Computed values

Crystal & Symmetry & Theory & Result \\
\hline
manganese iridium oxide (MnIrO$_4$) & I4$_1$md, tetragonal & r2SCAN+U & bulk modulus 184 GPa \\
BaFeN2 & Cmce & DFT (r2SCAN) & field gradient Vzz (Ba) -13.7 ×10²¹ V/m²; field gradient's asymmetry (Ba) 0.90; quadrupole coupling size (Ba) 78.2 MHz; highest NQR line (Ba) 44.1 MHz; field gradient Vzz (Fe) 3.10 ×10²¹ V/m²; field gradient's asymmetry (Fe) 0.53 \\